DFT results

orthorhombic Sc$_3$TeSe$_2$ in Immm, #71 / r2SCAN / partial DOS of Sc 3d states at E$_F$ per eV and Sc atom 1.12 / partial DOS of Te 5s states at E$_F$ per eV and Te atom 0.012 / partial DOS of Te 5p states at E$_F$ per eV and Te atom 0.076 / partial DOS of Se 4p states at E$_F$ per eV and Se atom 0.061
orthorhombic SrAg$_2$InGa in Imm2, #44 / r2SCAN / partial DOS of Sr 4d states at E$_F$ per eV and Sr atom 0.51 / partial DOS of Ag 4d states at E$_F$ per eV and Ag atom 0.055 / partial DOS of In 5s states at E$_F$ per eV and In atom 0.055 / partial DOS of In 5p states at E$_F$ per eV and In atom 0.40 / partial DOS of Ga 4s states at E$_F$ per eV and Ga atom 0.045 / partial DOS of Ga 4p states at E$_F$ per eV and Ga atom 0.60
tetragonal PbTe$_3$ in I4/mmm, #139 / r2SCAN+rVV10 / partial DOS of Pb 6s states at E$_F$ per eV and Pb atom 0.028 / partial DOS of Pb 6p states at E$_F$ per eV and Pb atom 0.21 / partial DOS of Te 5s states at E$_F$ per eV and Te atom 0.025 / partial DOS of Te 5p states at E$_F$ per eV and Te atom 0.42
tetragonal Rh$_5$Pd in P4/mmm, #123 / r2SCAN / partial DOS of Rh 4d states at E$_F$ per eV and Rh atom 1.46 / partial DOS of Pd 4d states at E$_F$ per eV and Pd atom 1.22
La5Au2Ga in I4/mcm / r2SCAN / partial DOS of La 5d states at E$_F$ per eV and La atom 1.02 / partial DOS of La 4f states at E$_F$ per eV and La atom 0.13 / partial DOS of Au 5d states at E$_F$ per eV and Au atom 0.091 / partial DOS of Ga 4s states at E$_F$ per eV and Ga atom 0.050 / partial DOS of Ga 4p states at E$_F$ per eV and Ga atom 0.68
hexagonal PdNb$_4$Se$_8$ in P6$_3$/mmc, #194 / r2SCAN / partial DOS of Pd 4d states at E$_F$ per eV and Pd atom 1.33 / partial DOS of Nb 4d states at E$_F$ per eV and Nb atom 1.05 / partial DOS of Se 4p states at E$_F$ per eV and Se atom 0.32
monoclinic Tl$_3$InU$_2$Se$_6$ in C2/m, #12 / r2SCAN+rVV10 / partial DOS of Tl 6s states at E$_F$ per eV and Tl atom 0.005 / partial DOS of Tl 6p states at E$_F$ per eV and Tl atom 0.089 / partial DOS of In 5s states at E$_F$ per eV and In atom 0.48 / partial DOS of In 5p states at E$_F$ per eV and In atom 0.017 / partial DOS of U 6d states at E$_F$ per eV and U atom 0.25 / partial DOS of U 5f states at E$_F$ per eV and U atom 0.73
orthorhombic Pd$_5$Zn$_2$P in Pbam, #55 / r2SCAN / partial DOS of Pd 4d states at E$_F$ per eV and Pd atom 0.24 / partial DOS of Zn 3d states at E$_F$ per eV and Zn atom 0.003 / partial DOS of P 3p states at E$_F$ per eV and P atom 0.41
hexagonal BaPd$_6$As$_4$ in P$\bar{6}$m2, #187 / r2SCAN / partial DOS of Ba 5d states at E$_F$ per eV and Ba atom 0.43 / partial DOS of Pd 4d states at E$_F$ per eV and Pd atom 0.43 / partial DOS of As 4s states at E$_F$ per eV and As atom 0.072 / partial DOS of As 4p states at E$_F$ per eV and As atom 0.63
ScCo6As4 in P-6m2 / r2SCAN / partial DOS of Sc 3d states at E$_F$ per eV and Sc atom 0.30 / partial DOS of Co 3d states at E$_F$ per eV and Co atom 0.52 / partial DOS of As 4s states at E$_F$ per eV and As atom 0.013 / partial DOS of As 4p states at E$_F$ per eV and As atom 0.18
tetragonal MgCoRh$_2$C in P4/mmm, #123 / r2SCAN / partial DOS of Co 3d states at E$_F$ per eV and Co atom 0.73 / partial DOS of Rh 4d states at E$_F$ per eV and Rh atom 0.45 / partial DOS of C 2p states at E$_F$ per eV and C atom 0.061
La6BiS4 in Cmcm / r2SCAN+rVV10 / partial DOS of La 5d states at E$_F$ per eV and La atom 0.93 / partial DOS of La 4f states at E$_F$ per eV and La atom 0.16 / partial DOS of Bi 6s states at E$_F$ per eV and Bi atom 0.006 / partial DOS of Bi 6p states at E$_F$ per eV and Bi atom 0.075 / partial DOS of S 3p states at E$_F$ per eV and S atom 0.069
tetragonal ScAg$_2$ in I4/mmm, #139 / r2SCAN / partial DOS of Sc 3d states at E$_F$ per eV and Sc atom 0.59 / partial DOS of Ag 4d states at E$_F$ per eV and Ag atom 0.022
orthorhombic HfMo in Imma, #74 / r2SCAN / partial DOS of Hf 5d states at E$_F$ per eV and Hf atom 0.71 / partial DOS of Mo 4d states at E$_F$ per eV and Mo atom 0.75
tetragonal MgTi$_2$Pt$_2$ in P4/mbm, #127 / r2SCAN / partial DOS of Ti 3d states at E$_F$ per eV and Ti atom 0.71 / partial DOS of Pt 5d states at E$_F$ per eV and Pt atom 0.16
orthorhombic IrPdZn$_6$ in Pmm2, #25 / r2SCAN / partial DOS of Ir 5d states at E$_F$ per eV and Ir atom 0.51 / partial DOS of Pd 4d states at E$_F$ per eV and Pd atom 0.16 / partial DOS of Zn 3d states at E$_F$ per eV and Zn atom 0.008